Calculated properties

Calculations on HfPd3 in Pm-3m with SCAN yield a cell volume V (Z = 1) of 61.84 Å³ and a volume per atom of 15.46 Å³. Calculations on 2H-BaNiO3 in P63/mmc with HSE06 yield a volume of the conventional unit cell of 131.8 Å³ and a number of formula units Z of 2. With HSE06, we obtain for Ca2Sb2O7 in Imma a conventional cell volume (44 atoms) of 560.8 Å³. Calculations on potassium tetrathioantimonate in #36 with vdW-DF-cx yield a cell volume V (Z = 4) of 911.4 Å³. With r2SCAN+U, we obtain for bismuth cobalt rhodium oxide (BiCoRhO$_{6}$) in #149 a volume of the unit cell (Z = 1) of 101.5 Å³. Calculations on intermetallic SrCaCd$_{2}$Sn$_{2}$ in #156 with HSE06 yield a unit cell volume of 167.9 Å³ and a number of formula units Z of 1. Calculations on intermetallic W$_{2}$RuCo$_{5}$ in #38 with PBEsol yield a volume of the unit cell of 186.3 Å³ and a number of formula units Z of 2. With PBE, we obtain for lanthanum cobalt phosphide (La$_{2}$Co$_{12}$P$_{7}$) in #174 a unit-cell volume (21 atoms) of 263.3 Å³ and a volume per atom of 12.54 Å³. With HSE06+D3, we obtain for LiZnSb in P63mc a cell volume (Z = 2) of 114.2 Å³. Calculations on calcium nickel cobalt nitride (Ca$_{2}$NiCoN$_{2}$) in #47 with r2SCAN yield a cell volume V (Z = 1) of 88.62 Å³. With rev-vdW-DF2, we obtain for sodium silver selenide (NaAgSe) in #129 a unit cell volume (Z = 2) of 140.2 Å³. Calculations on GaAlNAs in #17 with r2SCAN yield a unit cell volume (8 atoms) of 128.4 Å³.